Simulation summary

## C18H14ClN3 in P-1
r2SCAN+rVV10 results
average volume of carbon atoms by Bader partitioning: 10.3 Å3
average volume of hydrogen atoms by Bader partitioning: 6.4 Å3
average volume of nitrogen atoms by Bader partitioning: 13.2 Å3
average volume of chlorine atoms by Bader partitioning: 31.4 Å3